DFT results

HgGeZn2Te4 in C2/m
functional: r2SCAN meta-GGA
Ge-site bond length averaged over the 6 nearest neighbours: 2.967 Å